{"formula": "Ba3LaZr2Ti2N8", "sg": "Pm", "xc": "r²SCAN+rVV10, for the best-conducting or the mean polarisation", "remark": "above a zero of ε1 at 0.50 eV that is too damped to count", "first plasmon energy Ep (best-conducting or mean polarisation) [eV]": 12.22}
{"formula": "Ba8Cu3In4N5", "sg": "Immm", "xc": "r²SCAN+rVV10", "density of electronic states at εF [per eV per atom]": 0.24}
{"formula": "Au2InGa", "sg": "C2/m", "xc": "r2SCAN", "plasma frequency [eV]": 8.42, "root mean square (RMS) electron velocity on the Fermi surface [×10⁵ m/s]": 13.1, "ρλ [×10⁻¹⁶ Ω m²]": 9.50, "minimum plasma frequency [eV]": 7.94, "largest principal plasma frequency [eV]": 8.78, "ρλ product along the best axis [×10⁻¹⁶ Ω m²]": 8.94}
{"formula": "Ba2MgF6", "sg": "I4/mmm", "case": "conduction electrons", "xc": "r²SCAN+SOC", "thermoelectric power at 900 K and a carrier density of 1e+18 cm⁻³ [μV K⁻¹]": -594, "thermoelectric power at 900 K and a carrier density of 1e+19 cm⁻³ [μV K⁻¹]": -396, "thermoelectric power at 900 K and a carrier density of 1e+20 cm⁻³ [μV K⁻¹]": -208, "thermoelectric power at 900 K and a carrier density of 1e+21 cm⁻³ [μV K⁻¹]": -79}
{"formula": "Sr4TiMo3O12", "sg": "P2/m", "xc": "r²SCAN+U", "calculated E_gap [eV]": 1.01}
{"formula": "Cs2NiIClBr2", "sg": "Pm", "xc": "HSE06", "bulk elastic modulus [GPa]": 8}
{"formula": "Y4Pd12Si", "sg": "Im-3m", "xc": "r2SCAN", "average Bader volume of Y [Å³]": 13.7, "average Bader volume of Pd [Å³]": 19.0, "average Bader volume of Si [Å³]": 9.2}
{"formula": "Li4Ni3Ti2O9", "sg": "C2/m", "case": "(1 0 1) slab", "xc": "r2SCAN", "surface ionisation energy [eV]": 4.86}
{"formula": "cubic ZrP2O7", "sg": "Pa-3", "xc": "r2SCAN", "average Bader charge of Zr [e]": 2.86, "average Bader charge of P [e]": 3.94, "average Bader charge of O [e]": -1.53}
{"formula": "Ag2InBr8", "sg": "C2/m", "xc": "r²SCAN+rVV10", "nearest-neighbour spacing d(Br–Br) [Å]": 2.36, "nearest-neighbour Ag–Br distance [Å]": 2.62, "nearest-neighbour In–Br distance [Å]": 2.65}
{"formula": "HfMnGe", "sg": "Pnma", "xc": "r2SCAN", "atomic volume [Å³/atom]": 16.5}
{"formula": "SrCaSn2O6", "sg": "Pmn2_1", "xc": "TM", "calculated maximum gap around the Fermi energy [eV]": 2.566, "calculated HOMO-LUMO energy gap ΔEHL [eV]": 2.566}
{"formula": "GaBP2", "sg": "P3m1", "case": "(11-20) slab, film 5.2 angstroms in thickness", "xc": "PBEsol", "CBM depth below vacuum [eV]": 5.13}
{"formula": "C5H4CuNS", "sg": "C2/c", "xc": "r²SCAN+rVV10", "occupation n_2p per C atom": 2.6, "VBM-referenced center of mass of the occupied C 2p partial DOS [eV]": -6.29, "occupation n_3p per S atom": 4.5, "VBM-referenced center of mass of the occupied S 3p partial DOS [eV]": -4.13}
{"formula": "Ca2SnS", "sg": "R-3m", "xc": "r²SCAN+rVV10", "remark": "metallic, and in good metals electrons carry most of the heat", "B/G ratio": 1.61, "longitudinal acoustic velocity [km/s]": 4.97, "transverse acoustic velocity [km/s]": 2.90, "Debye sound velocity vD [km/s]": 3.21, "Debye temperature TD [K]": 320, "minimum phonon thermal conductivity [W/(m·K)]": 0.67}
{"formula": "Sr2AuCu", "sg": "R3m", "xc": "PBEsol", "D(E) averaged from about 0.2 eV below to about 0.2 eV above EF [states/eV per atom]": 0.576, "arithmetic mean of the Voigt and Reuss shear moduli [GPa]": 10.72, "Hill-averaged Young's modulus [GPa]": 28.21, "stiffness matrix element C11 [GPa]": 61.60, "stiffness matrix element C12 [GPa]": 31.71, "stiffness matrix element C13 [GPa]": 11.38}
{"formula": "Zn5Ga3", "sg": "I-4m2", "xc": "r2SCAN", "occupation n_3d per Zn atom": 10, "centroid of the occupied Zn 3d PDOS (EF = 0) [eV]": -7.90, "occupation n_4s per Ga atom": 1.5, "centroid of the occupied Ga 4s PDOS (EF = 0) [eV]": -6.30, "occupation n_4p per Ga atom": 2.8, "centroid of the occupied Ga 4p PDOS (EF = 0) [eV]": -4.27}
{"formula": "BaCa2MgTe4", "sg": "Cmcm", "xc": "r²SCAN+rVV10", "B/G ratio": 2.40, "longitudinal acoustic velocity [km/s]": 3.49, "transverse acoustic velocity [km/s]": 1.81, "Debye sound velocity vD [km/s]": 2.02, "Debye temperature TD [K]": 185, "minimum phonon thermal conductivity [W/(m·K)]": 0.37}
{"formula": "Y(BH4)3", "sg": "Fm-3c", "case": "B vacancy, in equilibrium with the phases into which the crystal would decompose", "xc": "r²SCAN with HSE06 band edges", "defect formation energy at mid-gap [eV]": 1.03}
{"formula": "Lu6Si4O17", "sg": "P2/c", "xc": "r2SCAN", "occupation n_2p per O atom": 5.1, "VBM-referenced center of mass of the occupied O 2p partial DOS [eV]": -2.55}
{"formula": "Ba5Bi2OSe", "sg": "P4/mmm", "xc": "r²SCAN+SOC", "remark": "The undoped crystal's own electrons and holes change the coefficient by 10 μV/K or more up to 10¹⁸ per cm³ at 600 K and up to 10¹⁹ at 900 K, and the second set's often at heavier doping and lower temperature too. Those values hang on the gap, and on giving electrons and holes the same relaxation time. r2SCAN usually makes a gap too narrow. HSE06 gives these bands a gap of 0.44 eV", "S (undoped, 300 K) [μV K⁻¹]": 120, "S (undoped, 600 K) [μV K⁻¹]": 81, "S (undoped, 900 K) [μV K⁻¹]": 60}
{"formula": "CuMgPu2O8", "sg": "Cmmm", "xc": "HSE06", "calculated direct band gap [eV]": 2.26}
{"formula": "Bi15PtV16O64", "sg": "I-4m2", "xc": "r2SCAN", "atomic volume [Å³/atom]": 14.2}
{"formula": "La4B2N5", "sg": "C2/m", "xc": "r2SCAN", "absorptive part of the interband relative permittivity at 0.5 eV": 0.01, "absorptive part of the interband relative permittivity at 0.75 eV": 1.2, "absorptive part of the interband relative permittivity at 1 eV": 9.2, "absorptive part of the interband relative permittivity at 1.25 eV": 5.5, "absorptive part of the interband relative permittivity at 1.5 eV": 3.2, "absorptive part of the interband relative permittivity at 2 eV": 3.0}
{"formula": "Zr6CuAg", "sg": "Pm-3", "xc": "HSE06", "formation energy [eV atom⁻¹]": 0.05}
{"formula": "UFe3B2", "sg": "P6/mmm", "xc": "r2SCAN", "real permittivity ε′ at 633 nm": -0.90, "imaginary relative permittivity (2nk) at 633 nm": 27}
{"formula": "CoPt2Zn", "sg": "P4/mmm", "xc": "r2SCAN", "ρ_calc [g cm⁻³]": 15.49, "E_coh per atom [eV atom⁻¹]": 4.76}
{"formula": "CoSc6Br10", "sg": "P-1", "xc": "r²SCAN+rVV10", "ΔE_hull [meV/atom]": 3, "E_coh per atom [eV atom⁻¹]": 4.31, "ρ_calc [g cm⁻³]": 4.24}
{"formula": "Sr3GaP3", "sg": "Cmce", "case": "holes", "xc": "r²SCAN+SOC", "remark": "The undoped crystal's own electrons and holes change the coefficient by 10 μV/K or more up to 10¹⁸ per cm³ at 900 K, and the second set's often at heavier doping and lower temperature too. Those values hang on the gap, and on giving electrons and holes the same relaxation time. r2SCAN usually makes a gap too narrow. HSE06 gives these bands a gap of 1.37 eV", "thermoelectric power at 600 K and a carrier density of 1e+18 cm⁻³ [μV K⁻¹]": 631, "thermoelectric power at 600 K and a carrier density of 1e+19 cm⁻³ [μV K⁻¹]": 434, "thermoelectric power at 600 K and a carrier density of 1e+20 cm⁻³ [μV K⁻¹]": 251, "thermoelectric power at 600 K and a carrier density of 1e+21 cm⁻³ [μV K⁻¹]": 111}
{"formula": "La5In4Al", "sg": "P4/mmm", "xc": "r2SCAN", "absorptive part of the interband relative permittivity at 3 eV": 9.5, "absorptive part of the interband relative permittivity at 5 eV": 5.3}
{"formula": "Nb2As4O11", "sg": "P-1", "xc": "r2SCAN", "bulk elastic modulus [GPa]": 31}
{"formula": "SrCrF6", "sg": "C2/m", "xc": "HSE06", "calculated direct band gap [eV]": 2.99}